[r2SCAN+rVV10] TiSnS₄ [P2/m, #10]: mean atomic volume = 21.4 Å3/atom